DFT results

Calculations on Zn3(BO3)2 [P-1] with r²SCAN+rVV10 yield a cell volume (44 atoms) of 486.6 Å³. With PBE, we obtain for the lithium palladium oxide Li$_2$PdO$_2$ [Immm] a cell volume (Z = 2) of 107.7 Å³. Calculations on Nb$_2$Co intermetallic [I4/mcm] with PET-OMAD-S (machine-learned potential) yield a cell volume of 180.8 Å³ and a number of formula units Z of 4. With PBEsol, we obtain for the copper gold antimonide Cu$_2$Au$_3$Sb [Cmmm] a cell volume of 196.9 Å³ and a number of formula units Z of 2. With r2SCAN, we obtain for V3CrMoAl [I4/mmm] a cell volume (Z = 4) of 326.8 Å³. With HSE06, we obtain for Cs$_3$H$_2$F [I4/mmm] a cell volume (12 atoms) of 367.8 Å³ and a volume per atom of 30.65 Å³. Calculations on CaIn2PbCl6 [R3] with PBEsol yield a cell volume (hexagonal axes) of 927.7 Å³ and a number of formula units Z of 3. Calculations on In$_6$NP$_2$As$_3$ [P3m1] with GFN1-xTB (tight binding) yield a cell volume of 305.9 Å³, a number of formula units Z of 1 and a volume per atom of 25.49 Å³. With GFN1-xTB (tight binding), we obtain for ZrCo6Si6 [P6/mmm] a cell volume of 164.3 Å³ and a number of formula units Z of 1. Calculations on Sr3AsN [Pm-3m] with r2SCAN yield a cell volume of 131.6 Å³, a number of atoms in the cell of 5 and a volume per atom of 26.32 Å³. With PBEsol, we obtain for the potassium beryllium phosphide K$_4$BeP$_2$ [R$\bar{3}$m] a cell volume (hexagonal axes, 21 atoms) of 658.3 Å³ and a volume per atom of 31.35 Å³. Calculations on the thallium indium bromide TlInBr$_2$ [Pmma] with r2SCAN yield a cell volume of 268.2 Å³ and a number of atoms in the cell of 8. With PBEsol, we obtain for Tl$_2$AsBi [I$\bar{4}$2d] a cell volume of 559.1 Å³, a number of atoms in the cell of 16 and a volume per atom of 34.94 Å³. Calculations on Si$_{20}$BC$_{18}$N [Pmm2] with r2SCAN yield a cell volume (Z = 1) of 415.6 Å³ and a volume per atom of 10.39 Å³. With PET-OMat-S (machine-learned potential), we obtain for Na2MgZnAs2 [P-4m2] a cell volume of 135.1 Å³, a number of formula units Z of 1 and a volume per atom of 22.51 Å³. With r²SCAN+rVV10, we obtain for Ga$_3$AlN$_3$P [Cm] a cell volume (16 atoms) of 208.4 Å³ and a volume per atom of 13.03 Å³. Calculations on the chromium molybdenum oxide Cr$_2$MoO$_6$ [Pbcn] with r²SCAN+U yield a cell volume (Z = 4) of 372.2 Å³. Calculations on Hf5Mn4Cu [P4/mmm] with r2SCAN (remark: doubtful) yield a cell volume (Z = 1) of 176.5 Å³ and a volume per atom of 17.65 Å³. With PBEsol, we obtain for ordered CdS$_{0.25}$Se$_{0.5}$Te$_{0.25}$ [R3m] a cell volume (hexagonal axes) of 687.4 Å³ and a number of atoms in the cell of 24. With PBEsol, we obtain for FeGa [Pm-3m] a cell volume of 23.69 Å³ and a number of atoms in the cell of 2. Calculations on Ba3Sr3CuSb2 [P-62m] with revTPSS yield a cell volume of 351.5 Å³ and a number of formula units Z of 1. Calculations on ScZn3 [P63/mmc] with r2SCAN yield a cell volume (Z = 2) of 128.5 Å³. With r²SCAN+rVV10, we obtain for Ca$_2$C$_6$S [R$\bar{3}$m] a cell volume (hexagonal axes, 54 atoms) of 718.7 Å³ and a volume per atom of 13.31 Å³. With PBE+D3, we obtain for zinc diphosphide (ZnP$_2$) [I4$_1$22] a cell volume (Z = 4) of 223.6 Å³ and a volume per atom of 18.63 Å³. Calculations on the beryllium titanium oxide Be$_2$Ti$_5$O$_{12}$ [P2/m] with r²SCAN+U yield a cell volume of 189.6 Å³ and a number of formula units Z of 1. Calculations on HgTlInSnBr$_4$ [Cm] with PBEsol yield a cell volume (16 atoms) of 498.2 Å³. Calculations on Hf$_2$CN [P$\bar{6}$m2] with LDA yield a cell volume of 92.79 Å³ and a number of atoms in the cell of 8. With GAM, we obtain for AgIn3P2Te2 [P-4m2] a cell volume of 251.9 Å³ and a number of formula units Z of 1. With PET-OMat-S (machine-learned potential), we obtain for zinc-blende GaAs [F-43m] a cell volume (8 atoms) of 190.7 Å³. Calculations on stannite Cu$_2$ZnGeTe$_4$ with PBE+D3 yield a cell volume of 438.5 Å³ and a number of formula units Z of 2. Calculations on Zr$_8$C$_2$N$_3$ [C2/m] with r2SCAN yield a cell volume (26 atoms) of 398.1 Å³ and a volume per atom of 15.31 Å³. Calculations on CuAlSe2 [P3m1] with r2SCAN yield a cell volume of 87.52 Å³, a number of formula units Z of 1 and a volume per atom of 21.88 Å³.